Simulation summary

monoclinic Ta₂Ga₂Al (C2/c) by r²SCAN -> absorption of a small sphere in water (400 to 700 nm) 12 μm²/μm³, absorption of a small sphere in water (700 to 1350 nm) 5.4 μm²/μm³
tetragonal BPSe₄ (I4̄), conduction electrons by r²SCAN + SOC -> Seebeck coefficient at 900 K (doping 1e+18 per cm³) -639 μV/K, Seebeck coefficient at 900 K (doping 1e+19 per cm³) -441 μV/K, Seebeck coefficient at 900 K (doping 1e+20 per cm³) -246 μV/K, Seebeck coefficient at 900 K (doping 1e+21 per cm³) -83 μV/K
monoclinic Ni₁₃Al₄Sb₂Si₂O₂₈ (C2/m) by r²SCAN+U -> bulk modulus 172 GPa
rhombohedral Hf₃Al₂B₄ (R32), [11̄00] axis strained uniaxially by -0.8% by r²SCAN+SOC -> volume 12.3 Å³ per atom
monoclinic LiAgCuMg₄In₂AlS₁₀ (P2₁) by r²SCAN -> magnetic moment 0.00 μB per atom
tetragonal Ca₃SnS₄ (P4/mmm) by r²SCAN -> elastic constant (C11) 112 GPa, elastic constant (C12) 48.2 GPa, elastic constant (C13) 22.5 GPa, elastic constant (C33) 134 GPa, elastic constant (C44) 26.8 GPa, elastic constant (C66) 57.6 GPa
triclinic ordered Ga₁.₅Al₀.₅O₃ (P1̄) by r²SCAN -> mean linear thermal expansion (200 K) 3.4 ppm/K, mean linear thermal expansion (300 K) 5.0 ppm/K, mean linear thermal expansion (400 K) 5.9 ppm/K, mean linear thermal expansion (500 K) 6.4 ppm/K, mean linear thermal expansion (700 K) 6.9 ppm/K, mean linear thermal expansion (1000 K) 7.2 ppm/K
tetragonal CaPd₃Ge (P4mm) by r²SCAN+D3(BJ)-ATM -> density of states within about 0.2 eV of the Fermi level 0.244 states/eV per atom, Drude plasma energy (mean over directions) 4.499 eV, Drude plasma energy (in the basal plane) 4.230 eV, Drude plasma energy (along c) 4.992 eV, resistivity times mean free path, ρλ (mean over directions) 19.93 10⁻¹⁶ Ω m², resistivity times mean free path, ρλ (in the basal plane) 22.26 10⁻¹⁶ Ω m²
amorphous Ge36Sb32S32 by r²SCAN with HSE06's shift (remark: a learned potential made the glass; this method failed a lab check: Tauc gap, between like materials) -> calculated Tauc gap 0.442 eV
amorphous Hf72Ti28 oxide by r²SCAN+rVV10 (remark: a learned potential made the glass; this method failed its lab check; its conductivities tend to be low) -> Allen-Feldman thermal conductivity at 300 K 0.882 W/(m K), thermal diffusivity at 300 K 0.339 mm²/s
Ba2PdScO6 (Fm-3m) by r²SCAN -> volume 13.5 Å³ per atom
rhombohedral Sr₃Pd₆PtB₂ (R3̄m) by r²SCAN -> nearest neighbours (Pd–B) 2.15 Å, nearest neighbours (Pd–Pt) 2.89 Å, nearest neighbours (Sr–Pd) 3.16 Å, nearest neighbours (Sr–Pt) 3.27 Å